Computed values

According to r²SCAN, CaH₃N [I4₁md] has a volume of the conventional unit cell (Z = 4) of 245.6 Å³.
According to PBEsol, Pt₂GeSi [Pmn2₁] has a volume of the conventional unit cell of 124.5 Å³ and a number of formula units Z of 2.
At the PBEsol level, W3Ru2Si10 [C2/m] shows a volume of the conventional unit cell of 396.1 Å³ and a number of atoms in the cell of 30.
At the r²SCAN level, TaNbMo10 [C2/m] shows a volume of the conventional unit cell of 383.5 Å³, a number of formula units Z of 2 and a volume per atom of 15.98 Å³.
According to PBEsol, wurtzite MgTe has a volume of the conventional unit cell of 133.6 Å³, a number of atoms in the cell of 4 and a volume per atom of 33.41 Å³.
At the r²SCAN level, Mn₂LuGe₂ [I4/mmm] shows a volume of the conventional unit cell (10 atoms) of 174.5 Å³.
At the rigid-ion Morse (force field) level, ferroelectric orthorhombic ZrO₂ shows a volume of the conventional unit cell (Z = 4) of 137.0 Å³.
According to r²SCAN, RuNiMo₂P₂ [P6̄2m] has a volume of the conventional unit cell (Z = 3) of 231.3 Å³.
At the r2SCAN+rVV10 level, NaCs₃Te₄ [Immm] shows a volume of the conventional unit cell of 768.3 Å³ and a number of formula units Z of 2.
According to OFR2, In₄Ag₂Sc [P4/mmm] has a volume of the conventional unit cell (7 atoms) of 150.6 Å³.
At the PBEsol level, SnGa₂CdSb₄ [Cm] shows a volume of the conventional unit cell of 502.4 Å³ and a number of atoms in the cell of 16.
At the MACE-MPA-0 (machine-learned potential) level, PbLa₂MgO₆ [R3̄] shows a volume of the conventional unit cell (hexagonal axes, Z = 3) of 417.7 Å³.
According to r²SCAN, LaInO [P4/nmm] has a volume of the conventional unit cell (Z = 2) of 143.6 Å³.
At the HSE06 level, ZnWO4 [P2/c] shows a volume of the conventional unit cell (Z = 2) of 133.2 Å³.
According to PET-OMat-S (machine-learned potential), Ni₂Sc [Fd3̄m] has a volume of the conventional unit cell of 327.6 Å³ and a number of atoms in the cell of 24.
At the r²SCAN level, Ni₆Co₉Fe₂Y₂ [R3̄m] shows a volume of the conventional unit cell (hexagonal axes) of 716.5 Å³, a number of atoms in the cell of 57 and a volume per atom of 12.57 Å³.